rhombohedral nickel iron tantalum oxide (Ni₂FeTaO₆) [R3, no. 146]
functional: r2SCAN
unit cell volume (hexagonal axes, Z = 3): 310.7 Å³
volume per atom: 10.36 Å³

cubic BAs [F-43m, no. 216]
functional: LDA
unit cell volume: 107.0 Å³
number of formula units Z: 4

monoclinic Ni₄SiGe₃ [Cm, no. 8]
functional: PBEsol
unit cell volume: 205.5 Å³
number of formula units Z: 2

Ti2TaAl3 [P-3m1]
functional: r2SCAN
unit cell volume (6 atoms): 97.60 Å³

SiBr4 [I-42m]
functional: HSE06+D3
unit cell volume: 379.8 Å³
number of atoms in the cell: 10

orthorhombic gadolinium rhodium carbide (Gd₂Rh₅C₄) [Fmmm, no. 69]
functional: PBE+U
unit cell volume (Z = 4): 590.9 Å³

orthorhombic indium aluminum arsenide (In₂AlAs₃) [Imm2, no. 44]
functional: PBE+D4
unit cell volume: 316.6 Å³
number of formula units Z: 2

half-Heusler NaZnSb
functional: HSE06
unit cell volume (Z = 4): 281.0 Å³

monoclinic SrCaMgTeO₆ [Cm, no. 8]
functional: MACE-MPA-0+D3(BJ) (machine-learned potential)
unit cell volume: 244.6 Å³
number of atoms in the cell: 20

orthorhombic niobium cobalt arsenide (NbCoAs) [Pnma, no. 62]
functional: PBE
unit cell volume: 170.3 Å³
number of formula units Z: 4

orthorhombic NaSc(CN₂)₂ [Pbcn, no. 60]
functional: r2SCAN
unit cell volume: 405.4 Å³
number of atoms in the cell: 32

Sr2Mg2Pt2Si3Ge [C2]
functional: PBEsol
unit cell volume: 384.8 Å³
number of atoms in the cell: 20